Computed values

[self-consistent phonons (a learned potential corrected by r2SCAN+U, on DFT's structure as the potential relaxed it when warm)] Mn₂FeO₃ (No. 63): temperature from which it is stable by SCPH in a potential corrected to r2SCAN+U = 0.0 K, anharmonicity σ, without zero-point motion, at 300 K by SCPH in a potential corrected to r2SCAN+U = 0.31, static frequency of the softest mode that doubles the cell at 300 K by SCPH in a potential corrected to r2SCAN+U = 36 cm⁻¹, static frequency of the lowest optical mode at Γ at 300 K by SCPH in a potential corrected to r2SCAN+U = 87 cm⁻¹, lowest static frequency in the superlattice at 300 K by SCPH in a potential corrected to r2SCAN+U = 36 cm⁻¹, vibrational entropy at 300 K by SCPH in a potential corrected to r2SCAN+U = 138.0 J/(mol K)